D022 Al₃Nb; r²SCAN; avg. Im ε_inter for λ from 800 to 2500 nm 12
Pt₃SiY₄ (Pmm2, No. 25); r²SCAN; avg. Im ε_inter for λ from 800 to 2500 nm 30
As₂PTe₃Y₆ (C2/m, No. 12); r²SCAN+rVV10; avg. Im ε_inter for λ from 800 to 2500 nm 5.3
AgAlYZn (F4̄3m, No. 216); r²SCAN; avg. Im ε_inter for λ from 800 to 2500 nm 7.9
In₃PdRu₂Sc₃ (P6̄2m, No. 189); r²SCAN; avg. Im ε_inter for λ from 800 to 2500 nm 43
Ti2AuGa2 (P4/mbm); r²SCAN; avg. Im ε_inter for λ from 800 to 2500 nm 31
La₄RuS₂Se (P2/m, No. 10); r²SCAN+rVV10; avg. Im ε_inter for λ from 800 to 2500 nm 9.6
AsCa₃Pt₈ (R3m, No. 160); r²SCAN; avg. Im ε_inter for λ from 800 to 2500 nm 45
Hf₆Sn₂Zn (P6̄2m, No. 189); r²SCAN; avg. Im ε_inter for λ from 800 to 2500 nm 24
Cu₄Nb₃Si₄ (Immm, No. 71); r²SCAN; avg. Im ε_inter for λ from 800 to 2500 nm 28
Ge₂Li₂SrZn₂ (R3̄m, No. 166); r²SCAN; avg. Im ε_inter for λ from 800 to 2500 nm 6.5
Co₂Gd₂Hg (Cmmm, No. 65); r²SCAN; avg. Im ε_inter for λ from 800 to 2500 nm 33